Task: estimate the r²SCAN result for the (111) surface of V6MnGa in Pm-3 (ending in Ga over 3 V and, on the other side, ending in 3 V over Mn).
Answer: mean surface energy 2.81 J/m² and mean tensile surface stress averaged over directions 1.6 N/m

Task: estimate the r²SCAN result for a PtZr(111) slab in Pm-3m (outermost layer Pt, subsurface Zr and, on the other side, outermost layer Zr, subsurface Pt).
Answer: mean surface energy 1.46 J/m² and mean tensile surface stress averaged over directions 3.0 N/m

Task: estimate the r²SCAN result for the (110) surface of Ti7TaN8 in Fm-3m (ending in Ti3TaN4 over Ti4N4 and, on the other side, ending in Ti4N4 over Ti3TaN4).
Answer: mean surface energy 2.91 J/m² and mean tensile surface stress averaged over directions 1.2 N/m

Task: estimate the r²SCAN result for an O5SiZn2(110) slab in Imm2 (outermost layer O, subsurface ZnO and, on the other side, outermost layer ZnO, subsurface O).
Answer: mean surface energy 1.10 J/m² and mean tensile surface stress averaged over directions -0.3 N/m

Q: What does r²SCAN give for a Sc6YZr(0001) slab in P-6m2 (outermost layer YSc3, subsurface Sc3Zr and, on the other side, outermost layer Sc3Zr, subsurface YSc3)?
A: The mean surface energy is 1.26 J/m² and the mean tensile surface stress averaged over directions is 0.5 N/m.

Q: What does r²SCAN give for a β-AuTi3(100) slab in Pm-3n (outermost layer Ti2Au, subsurface Ti and, on the other side, outermost layer Ti, subsurface Ti2Au)?
A: The mean surface energy is 2.19 J/m² and the mean tensile surface stress averaged over directions is 2.0 N/m.

Task: estimate the r²SCAN result for a La2MgPt2Zn3(100) slab in Cm (outermost layer La, subsurface MgZn and, on the other side, outermost layer La, subsurface 2 Zn).
Answer: mean surface energy 1.01 J/m² and mean tensile surface stress averaged over directions 0.8 N/m

Task: estimate the r²SCAN result for a Ca3Tl(111) slab in Fm-3m (outermost layer half a layer of Ca, subsurface Ca and Ca and, on the other side, outermost layer half a layer of Ca, subsurface Tl).
Answer: mean surface energy 0.43 J/m² and mean tensile surface stress averaged over directions 1.6 N/m